DFT results

Compound  Symmetry  experimental value  Method  Bulk modulus [GPa]
Ti6Si2B  P-62m  -  r²SCAN  158
BaAg<sub>4</sub>Ga<sub>2</sub>  Cmmm, no. 65  -  r²SCAN  61
Zr<sub>2</sub>InS  R3m, no. 160  -  GGA-PBEsol  111
Ba2ZnAl4Si3  P-4m2  -  r²SCAN  60
Y<sub>3</sub>Ag<sub>2</sub>Al<sub>7</sub>  R-3m, no. 166  -  r²SCAN  92
CaLaCo<sub>4</sub>P<sub>4</sub>  P4/mmm, no. 123  -  r²SCAN  106
La<sub>3</sub>Pd<sub>4</sub>Zn<sub>2</sub>  C2/m, no. 12  -  r²SCAN  76
ThPt  Cmcm, no. 63  -  GGA-PBEsol  136
RhTaO4  I41md  -  r²SCAN  250
ScTi<sub>2</sub>O<sub>5</sub>  Cmcm, no. 63  -  r²SCAN  179
Zn<sub>2</sub>Ge<sub>2</sub>As<sub>3</sub>P  C2, no. 5  -  r²SCAN+rVV10  76
Sc3Ni2IrSn3  P-62m  -  r²SCAN  121
La2PtCu3  Pmm2  -  r²SCAN  83
LaCl<sub>2</sub>I  R-3m, no. 166  -  HSE06+D3(BJ)  32
Lu<sub>3</sub>TaO<sub>7</sub>  P-1, no. 2  -  r²SCAN  178
RbNaZnO2  C2/c  -  SevenNet-0 (machine-learned potential)  51
Ba<sub>3</sub>PdAs<sub>4</sub>  Immm, no. 71  -  r²SCAN+rVV10  51
Hf<sub>6</sub>MoPt  I4/mmm, no. 139  -  r²SCAN  129
NaAlP<sub>2</sub>O<sub>7</sub>  P2<sub>1</sub>/c, no. 14  -  r²SCAN  98
orthorhombic ZnSiN<sub>2</sub>  Pna2<sub>1</sub>, no. 33  -  r²SCAN+rVV10  218
rock-salt LiCl  -  bulk modulus = 31.53 GPa (298 K, adiabatic)  RPBE  27
CaPb<sub>3</sub>Ru<sub>4</sub>O<sub>14</sub>  R-3m, no. 166  -  r²SCAN  153
TiTaSi  P-62m, no. 189  -  r²SCAN  190
Pb<sub>3</sub>O<sub>4</sub>  P2<sub>1</sub>/c, no. 14  -  r²SCAN  21
Sr5Ga6O14  P21/c  -  r²SCAN  97
Sc<sub>5</sub>Si<sub>4</sub>  Pnma, no. 62  -  GGA-PBEsol  98
Cr<sub>2</sub>SbS<sub>2</sub>  P2<sub>1</sub>/m, no. 11  -  r²SCAN  41
C<sub>6</sub>H<sub>12</sub>F<sub>6</sub>O<sub>8</sub>S<sub>4</sub>Sr  C2/c, no. 15  -  r²SCAN+rVV10  15
TbRhSb  Pnma  -  r²SCAN+rVV10  126
Hf6Fe2CoN6  Fmmm  -  PET-OMat-S (machine-learned potential)  241
Ba<sub>2</sub>MnAs<sub>2</sub>  Ibam, no. 72  -  r²SCAN+rVV10  43
Nb5Pd4Si4  I4/m  -  r²SCAN  200